Calculated properties

formula	symmetry	functional	result
Mo2EuTlO8	Pbcn	r2SCAN	site-resolved magnetic moment (Eu) 5.94 μ_B
PuB2O6	C2	r2SCAN+rVV10	site-resolved magnetic moment (Pu) 1.64 μ_B
NpAc3K4S8	R-3m	r2SCAN+rVV10	site-resolved magnetic moment (Np) 3.69 μ_B
PuAu2Zn3	P6/mmm	r2SCAN	site-resolved magnetic moment (Pu) 5.16 μ_B
Nb3ScBa4O12	Im-3m	r2SCAN	site-resolved magnetic moment (Nb) 0.09 μ_B
AmAlBa2O5	P21	r2SCAN	site-resolved magnetic moment (Am) 5.27 μ_B
Rb3UPu2Se6	C2/m	r2SCAN+rVV10	site-resolved magnetic moment (U) 2.57 μ_B; site-resolved magnetic moment (Pu) 4.91 μ_B
NpFrF6	R-3	r2SCAN	site-resolved magnetic moment (Np) 1.78 μ_B
Ir12Fe3Cr	P4/mmm	r2SCAN	site-resolved magnetic moment (Cr) -2.18 μ_B
scheelite-type Mo2CeNaO8	I-4	r2SCAN+U	site-resolved magnetic moment (Ce) 0.95 μ_B
WInO4	Cmmm	r2SCAN+U	site-resolved magnetic moment (W) 0.45 μ_B
Ga5Co2Ti	I4/mmm	r2SCAN	site-resolved magnetic moment (Ti) 0.18 μ_B; site-resolved magnetic moment (Co) 0.32 μ_B
C18H20CuN6O8	P-1	r2SCAN+rVV10	site-resolved magnetic moment (Cu) 0.72 μ_B
Sn2MnZr3Hf3	P-62m	r2SCAN	site-resolved magnetic moment (Hf) -0.04 μ_B; site-resolved magnetic moment (Zr) 0.04 μ_B; site-resolved magnetic moment (Mn) 2.77 μ_B
PtCoB	Fdd2	r2SCAN	site-resolved magnetic moment (Co) 0.87 μ_B; site-resolved magnetic moment (B) -0.07 μ_B
Rh2CaSr7O12	R32	r2SCAN	site-resolved magnetic moment (Rh) 0.53 μ_B
AlWVTi	F-43m	r2SCAN	site-resolved magnetic moment (Ti) -0.65 μ_B; site-resolved magnetic moment (V) 1.24 μ_B; site-resolved magnetic moment (W) -0.32 μ_B
TiMgTlBr6	Cc	r2SCAN+U+rVV10	site-resolved magnetic moment (Ti) 0.89 μ_B
Rb2NaCu2Br6	C2/m	r2SCAN+rVV10	site-resolved magnetic moment (Cu) 0.29 μ_B
RuLiCs2H6	P-3m1	r2SCAN	site-resolved magnetic moment (Ru) 0.52 μ_B
TlZnF6	R-3	r2SCAN	site-resolved magnetic moment (Tl) 0.04 μ_B; site-resolved magnetic moment (Zn) 0.25 μ_B; site-resolved magnetic moment (F) 0.12 μ_B
PuBaO4	Pbcm	r2SCAN	site-resolved magnetic moment (Pu) 1.86 μ_B
Mn2MgF6	R-3	r2SCAN+U	site-resolved magnetic moment (Mn) 4.20 μ_B; site-resolved magnetic moment (F) 0.05 μ_B
CoCrAs2	P-3m1	r2SCAN	site-resolved magnetic moment (Cr) 2.91 μ_B; site-resolved magnetic moment (Co) 0.56 μ_B; site-resolved magnetic moment (As) -0.14 μ_B